First-principles data

Task: estimate the r2SCAN result for ZrNb2Sb [Cmcm].
Answer: mean imaginary dielectric constant ε₂ due to interband transitions at wavelengths of 800 to 2500 nm 41

Q: What does HSE06 give for TlCdScF6 [Imma, no. 74]?
A: The calculated direct band gap is 6.22 eV, the calculated electronic band gap Eg with SOC included is 5.93 eV and the calculated direct band gap with SOC is 5.96 eV.

Task: estimate the r²SCAN with spin–orbit coupling result for electron carriers in Sn(PF6)F [P1, no. 1].
Answer: Seebeck coefficient (1e+18 cm⁻³ doping, 600 K) -665 μV K⁻¹, Seebeck coefficient (1e+19 cm⁻³ doping, 600 K) -467 μV K⁻¹, Seebeck coefficient (1e+20 cm⁻³ doping, 600 K) -274 μV K⁻¹ and Seebeck coefficient (1e+21 cm⁻³ doping, 600 K) -109 μV K⁻¹

Q: What does r²SCAN+rVV10 give for ordered Ba0.25Sr0.5Ca0.25S [P2/m, no. 10]?
A: The me* (DOS) is 0.93 m₀, the effective density of states in the conduction band at 300 K is 2.2e+19 per cm³, the E_CB2 − E_CB1 is 0.01 eV, the hole mass is 0.96 m₀, the hole DOS mass mdh is 1.5 m₀ and the effective valence band density of states (300 K) is 4.5e+19 per cm³.

Q: What does HSE06 give for S on the Hg site (S_Hg) in ordered Hg0.5Zn0.5S [Pmn21, no. 31]?
A: The (2+/+) CTL above the VBM is 0.42 eV, the (2+/+) CTL below the CBM is 1.07 eV, the (+/0) CTL above the VBM is 0.56 eV, the (+/0) CTL below the CBM is 0.94 eV, the (0/2-) CTL above the VBM is 1.33 eV and the (0/2-) CTL below the CBM is 0.16 eV.

Q: What does PBEsol give for γ-MoNi3 ((010) biaxial strain, ε = -2.4%)?
A: The calculated VBM–CBM gap is 0.00 eV.

Q: What does HSE06 give for Ta3CN2 [Amm2, no. 38]?
A: The minimum optical phonon frequency ω_min at the Γ point (imaginary modes negative) is 136.3 1/cm.

Task: estimate the PET-OMat-S (machine-learned potential) result for WFe4 [I4/mmm, no. 139].
Answer: minimum optical phonon frequency ω_min at the Γ point (imaginary modes negative) 127.7 1/cm

Task: estimate the r2SCAN result for CoRh5Ga6 [Immm, no. 71].
Answer: stiffness matrix element C44 84.7 GPa, stiffness matrix element C55 50.9 GPa and stiffness matrix element C66 87.6 GPa

Q: What does r²SCAN+rVV10 give for Sc3BiSb2 [C2/c]?
A: The 3d-projected local density of states at the Fermi level per eV per scandium atom is 0.20, the 6s-projected local density of states at the Fermi level per eV per bismuth atom is 0.001, the 6p-projected local density of states at the Fermi level per eV per bismuth atom is 0.090, the 5s-projected local density of states at the Fermi level per eV per antimony atom is 0.001 and the 5p-projected local density of states at the Fermi level per eV per antimony atom is 0.074.

Q: What does r²SCAN+U give for Ba2Ni2ClF7 [P21/m, no. 11]?
A: The vibrational Helmholtz free energy at 50 K is 42 meV per atom, the vibrational Helmholtz free energy at 100 K is 39 meV per atom, the vibrational Helmholtz free energy at 200 K is 24 meV per atom, the vibrational Helmholtz free energy at 298 K is -1 meV per atom, the vibrational Helmholtz free energy at 600 K is -118 meV per atom and the vibrational Helmholtz free energy at 1000 K is -331 meV per atom.

Q: What does r2SCAN give for Ba2Fe2OS2F2 [I4/mmm, no. 139]?
A: The Ba-projected ⟨ωph⟩ is 105 1/cm, the Fe-projected ⟨ωph⟩ is 150 1/cm, the O-projected ⟨ωph⟩ is 338 1/cm, the S-projected ⟨ωph⟩ is 206 1/cm and the F-projected ⟨ωph⟩ is 242 1/cm.

Q: What does r²SCAN+rVV10 give for LaMg3(111) (Fm-3m) on top of BN(0001) (P63/mmc) (remark: this method failed a lab check: work of separation)?
A: The work per unit area to separate the interface into two free surfaces is 0.43 J m⁻².

Q: What does LDA give for tin(II) oxide [Pmn21, no. 31] ((001) biaxial strain, ε = +1%) (remark: doubtful: it relaxed to a cell whose proportions differ from the given one's by over 8%)?
A: The minimum optical phonon frequency ω_min at the Γ point (imaginary modes negative) is 98.84 1/cm.

Q: What does r2SCAN give for Sc4Pt7Ga6 [Im-3m, no. 229]?
A: The real part ε1 of the complex permittivity for 633 nm light is 2.3 and the imaginary dielectric function ε2(633 nm) is 20.

Q: What does GFN1-xTB (tight binding) give for a Bi-on-Se substitution (Bi_Se) (site 4 of 4) in 4H-niobium(IV) selenide (on 1 of 24 sublattice sites) (remark: doubtful: the average over energy may be far from the value at the Fermi level itself, and can even change the other way)?
A: The density of electronic states g(E) within roughly 0.4 eV on either side of the Fermi level is 1.055 states/eV per atom.

Task: estimate the full matrix elements in PBEsol, on HSE06's bands result for Ga4TeSe3 [P3m1] (carriers: holes).
Answer: hole mobility calculated with full matrix elements 140 cm2/V·s

Task: estimate the r²SCAN+rVV10 result for VH2(111) (Fm-3m) on top of K2Te(111) (Fm-3m) (remark: this method failed a lab check: work of separation).
Answer: work per unit area to separate the interface into two free surfaces 0.256 J m⁻²

Q: What does PBEsol give for KAgHgS2 [P1, no. 1]?
A: The density is 5.153 g/cm3, the mean NN distance is 2.580 Å, the cell parameter a is 7.670 Å, the unit-cell edge length b is 8.349 Å and the unit cell dimension c is 9.876 Å.

Q: What does r²SCAN+rVV10 give for C11H12ClF3N2O2RuS [P-1, no. 2]?
A: The Ru-site Vzz is 9.04 ×10²¹ V/m², the electric field gradient asymmetry η at the ruthenium nucleus is 0.15, the magnitude of the Ru quadrupole coupling constant is 101 MHz, the frequency of the uppermost Ru NQR line is 30.0 MHz, the S-site Vzz is 2.43 ×10²¹ V/m² and the electric field gradient asymmetry η at the sulfur nucleus is 0.69.

Task: estimate the HSE06 result for Lu(ClO4)3·3H2O [P-1, no. 2].
Answer: calculated VBM–CBM gap 7.89 eV

Q: What does r2SCAN give for NaAuP2 [C2/c, no. 15]?
A: The Bader partial charge averaged over Na sites is 0.84 e, the Bader partial charge averaged over Au sites is -0.34 e and the Bader partial charge averaged over P sites is -0.25 e.

Task: estimate the HSE06 result for CsAm2Cl8 [C2/m, no. 12].
Answer: calculated Eg (one spin channel) 5.71 eV

Task: estimate the r²SCAN+rVV10 result for In3AlSb4 [P-43m].
Answer: average linear thermal expansivity at T = 300 K 5.1 ppm/°C, mean αL (300–1000 K) 5.5 ppm/°C, full-QHA average linear expansion coefficient α at 300 K 5.3 ppm/°C, Gruneisen constant at 300 K 0.62, rate of pressure rise with temperature at constant volume at 300 K 0.74 MPa/K and volumetric expansion from zero-point vibrations relative to the static lattice 0.29 % of volume

Task: estimate the r²SCAN+rVV10 result for RbCrTe2 [P-3m1].
Answer: hull distance 0.0 meV per atom, energy of cohesion 3.19 eV atom⁻¹, density 5.32 g/cm3 and formation enthalpy with spin-orbit coupling -0.788 eV atom⁻¹

Q: What does r²SCAN with HSE06 band edges give for a S-on-N substitution (S_N) in tungsten dinitride [Fd-3m, no. 227] (in equilibrium with the host's decomposition products) (remark: further charges may be stable)?
A: The E_f(q = +1, EF = E_VBM) is -0.52 eV and the E_f(q = 0, EF = E_VBM) is 0.85 eV.

Q: What does r2SCAN give for CrPt2Cu [Pmmm, no. 47]?
A: The largest spin magnetic moment in an atom-centered sphere is 2.93 Bohr magnetons.

Q: What does r2SCAN give for the (010) surface of Th2Mn2In [Cmmm]?
A: The specific surface energy is 1.09 J m⁻².

Task: estimate the r²SCAN+rVV10 result for MgZnScAlS5(01-11) [P3m1, no. 156].
Answer: specific surface energy 0.73 J m⁻²

Task: estimate the HSE06 result for Ag2AlSbSe4 [P1, no. 1].
Answer: calculated VBM–CBM gap 1.37 eV

Task: estimate the r²SCAN+rVV10 result for AcOCl(001) (P4/nmm) on top of CdZnTe2(001) (P-4m2) [zincblende (100)].
Answer: work per unit area to separate the interface into two free surfaces 0.55 J m⁻², minimum atom–atom distance between film and substrate 2.58 Å and potential step due to the interface dipole -0.42 eV

Task: estimate the r²SCAN+rVV10 result for Hf3Al3C5 [P63/mmc].
Answer: volume per atom 11.8 Å^3/atom